Calculated properties

Q: What does HSEsol give for Rb2WO4 (space group C2/m, #12)?
A: The volume of the conventional unit cell (28 atoms) is 560.0 Å³ and the volume per atom is 20.00 Å³.

Task: estimate the r2SCAN+rVV10 result for InCu3O2 (space group Cmce, #64).
Answer: cell volume V 372.3 Å³ and number of atoms in the cell 24

Task: estimate the r2SCAN+rVV10 result for WRu2 (space group Cmcm).
Answer: unit cell volume (12 atoms) 170.3 Å³

Task: estimate the HSEsol result for Mg8InTe6Se3 (space group P1, #1).
Answer: cell volume 1111 Å³ and number of formula units Z 2

Task: estimate the r2SCAN meta-GGA result for TiPdAu3 (space group Cm).
Answer: conventional cell volume 163.3 Å³ and number of formula units Z 2

Task: estimate the DFT-LDA result for Ba2SrCaTi4O12 (space group I4/mmm, #139).
Answer: unit cell volume 468.1 Å³, number of formula units Z 2 and volume per atom 11.70 Å³

Task: estimate the r2SCAN meta-GGA result for CaCo2MnO6 (space group P-6c2, #188).
Answer: cell volume V (Z = 2) 225.6 Å³ and volume per atom 11.28 Å³

Task: estimate the r2SCAN+rVV10 result for Tl3CeTe3 (space group P21/m, #11).
Answer: volume of the conventional unit cell 530.9 Å³ and number of formula units Z 2